formula & space group & theory & result \\
\hline
Sr$_2$RhPdBi$_2$ & Ibam, orthorhombic & r²SCAN+rVV10 & field gradient Vzz (Sr) 0.62 ×10²¹ V/m²; field gradient's asymmetry (Sr) 0.64; quadrupole coupling size (Sr) 4.56 MHz; highest NQR line (Sr) 0.735 MHz; field gradient Vzz (Rh) 3.39 ×10²¹ V/m²; field gradient's asymmetry (Rh) 0.65 \\
Sc$_6$Sb$_2$AsSe$_3$ & C2/m, monoclinic & r2SCAN & field gradient Vzz (Sb) -0.94 ×10²¹ V/m²; field gradient's asymmetry (Sb) 0.15; quadrupole coupling size (Sb) 12.3 MHz; highest NQR line (Sb) 3.68 MHz; field gradient Vzz (As) -1.14 ×10²¹ V/m²; field gradient's asymmetry (As) 0.65 \\